Task: estimate the r²SCAN result for orthorhombic Cu2ZnGeSe2S2 (Pmn2_1).
Answer: mean electronic permittivity 8.70

Task: estimate the r²SCAN result for monoclinic Li3RhPa2Se6 (C2/m).
Answer: magnetisation 0.091 T and spin polarisation at Fermi level 100 %

Task: estimate the r²SCAN result for orthorhombic Cu2SiSe2S (Cmc2_1).
Answer: formation energy -0.40 eV per atom

Experiment gives Li2ZnSiS4 (orthorhombic) a band gap of 3.9 eV.
Task: estimate the LDA result for tetragonal Li2ZnSiS4 (I-4).
Answer: computed band gap 3.17 eV

Q: What does r²SCAN+rVV10 give for trigonal TaNb3In2C2 (P3m1)?
A: The shear modulus is 109 GPa and the Young's modulus is 272 GPa.

Q: What does HSE06 give for MoPt2-type VNi2 (+3% uniaxial strain along [001])?
A: The computed band gap is 0.00 eV.

Q: What does r²SCAN give for tetragonal MnRhIr6 (P4/mmm)?
A: The states at the Fermi level per eV per atom of its element (Mn 3d) is 0.70, the states at the Fermi level per eV per atom of its element (Rh 4d) is 1.10 and the states at the Fermi level per eV per atom of its element (Ir 5d) is 0.96.

Task: estimate the r²SCAN result for hexagonal ordered Zr0.75Ti0.25 (P6_3/mmc).
Answer: unscreened plasma energy of free electrons 3.74 eV, lowest plasmon 9.54 eV, plasmonic quality −ε1/ε2 at 633 nm 0.07, sunlight absorbed by an opaque piece 37 %, daylight through a 10 nm film 15 % and width of hyperbolic range 0.00 eV

Task: estimate the PET-OMAD-S (machine-learned potential) result for tetragonal LaRh2P2 (I4/mmm).
Answer: shear modulus (Hill average) 55.97 GPa, Young's modulus (Hill average) 149.5 GPa, elastic constant C11 206.3 GPa, elastic constant C12 113.0 GPa, elastic constant C13 123.7 GPa and elastic constant C33 240.9 GPa

Q: What does HSE06 give for monoclinic SiBCNH3Cl5 (P2_1/m)?
A: The computed least direct gap is 6.49 eV and the computed band gap with spin-orbit coupling is 6.28 eV.

Task: estimate the r²SCAN result for cubic AuAl5S8 (F-43m).
Answer: mean phonon frequency (Au) 62 cm-1, mean phonon frequency (Al) 283 cm-1 and mean phonon frequency (S) 276 cm-1

Task: estimate the r²SCAN+U result for rhombohedral CsNiF3 (R-3m).
Answer: bulk modulus 50 GPa

Q: What does r²SCAN + SOC give for C18H12N2O4Zn (P-1)?
A: The valence spin splitting is 0.00 meV, the valence spin splitting coefficient α is 0.00 eV Å, the conduction spin splitting is 0.00 meV and the conduction spin splitting coefficient α is 0.00 eV Å.

Q: What does optB88-vdW give for rhombohedral ordered PbSe0.5Te0.5 (R-3m) (-1.5% biaxial strain in the (0001) plane)?
A: The volume is 33.3 Å³ per atom.

Task: estimate the PET-OMat-S+D3(BJ) (machine-learned potential) result for a trigonal In4NP3(11-20) slab (P3m1) (10.0 Å film).
Answer: surface energy 0.61 J/m²

Task: estimate the r²SCAN + SOC result for tetragonal BPSe4 (I-4).
Answer: undoped Seebeck coefficient with scattering by density of states (900 K) 314 μV/K

Q: What does r²SCAN+rVV10 with HSE06 band edges give for a film of Si2N2O(100) [Cmc2_1] on CuAlO2(11-20) [P6_3/mmc]?
A: The valence offset (film less substrate) is -0.288 eV and the conduction offset (film less substrate) is 2.86 eV.

Task: estimate the r²SCAN result for tetragonal KNaPrNbO5 (P4/nmm).
Answer: percent change of axes for 1 percent of volume (a) 0.25 and percent change of axes for 1 percent of volume (c) 0.49

Q: What does r²SCAN give for rhombohedral YAg3F6 (R-3c)?
A: The energy above hull is 113 meV/atom, the cohesive energy is 4.18 eV/atom and the density is 5.43 g/cm³.

Q: What does r²SCAN+rVV10 give for amorphous Si26Ag16S58 (remark: a learned potential made the glass)?
A: The density is 3.20 g/cm³.

Task: estimate the HSE06 result for monoclinic Li2YScTe4 (P2/m).
Answer: computed band gap 1.39 eV

Q: What does r²SCAN give for triclinic Bi6ScNb3O18 (P1)?
A: The bulk modulus is 69 GPa.

Q: What does r²SCAN give for tetragonal La2NiZn3Ga4 (P-4m2)?
A: The electrons per atom (filled shells, Zn 3d) is 9.9, the band centre from the Fermi level (filled shells, Zn 3d) is -7.55 eV, the electrons per atom (filled shells, Ga 4s) is 1.3, the band centre from the Fermi level (filled shells, Ga 4s) is -6.41 eV, the electrons per atom (filled shells, Ga 4p) is 2.6 and the band centre from the Fermi level (filled shells, Ga 4p) is -2.62 eV.

Task: estimate the r²SCAN result for tetragonal Y2MgAu4Al3 (P-4m2).
Answer: colour CIELAB (L*) 80, colour CIELAB (a*) -2, colour CIELAB (b*) 14 and colour CIELAB (C*) 14

Task: estimate the r²SCAN with HSE06 band edges result for the V(O) defect in benitoite-type BaSi4O9 (site 12l at 0.11 0.44 0.11, in the growth that favours it most) (remark: further charges may be stable).
Answer: formation energy with Fermi level at valence band top (charge +1) -1.48 eV and formation energy with Fermi level at valence band top (charge 0) 1.52 eV

Task: estimate the r²SCAN result for the PdTe2/ZnO(10-10) interface.
Answer: interface energy 1.18 J/m²

Q: What does LDA give for Zr2I4BrCl (Pm)?
A: The computed band gap is 0.00 eV.

Task: estimate the r²SCAN result for monoclinic InTa5S8 (C2/m).
Answer: wavelength (dip in reflectance) 500 nm and reflectance (dip in reflectance) 35 %

Q: What does r²SCAN give for tetragonal TiTa2Al2 (P4/mbm)?
A: The colour CIELAB (L*) is 73, the colour CIELAB (a*) is 1, the colour CIELAB (b*) is -1 and the colour CIELAB (C*) is 1.

Task: estimate the r²SCAN result for amorphous Hf77Zr13Lu5Si5 oxide (remark: a learned potential made the glass).
Answer: static dielectric constant 18.909

Task: estimate the r²SCAN shifted to the HSE06 gap result for Ca2Ta2O7 (Cmc21).
Answer: onset of direct absorption at 1 per μm 5.20 eV, computed onset above band gap 0.61 eV, onset of direct absorption at 10 per μm 5.64 eV, direct absorption at 589 nm 0.00 per μm and efficiency of an ideal solar cell 0.5 μm thick by direct absorption 0.0 %

Task: estimate the r²SCAN result for cubic Co5MnSe8 (F-43m).
Answer: elastic constant (C11) 137 GPa, elastic constant (C12) 64.1 GPa and elastic constant (C44) 49.4 GPa